At the r2SCAN+U level, Ca1 O8 V3 (P-1) shows a shear modulus of 46 GPa and a Young modulus of 116 GPa.